crystal  space group  theory  result
orthorhombic CoPO₄  C222₁  r2SCAN+U  avg. spin mag. moment per Co (own + induced) 4 μ_B
tetragonal Fe₂Pd₉Te  P4/mmm  DFT (r2SCAN)  density of states at the Fermi level 0.70 per eV per atom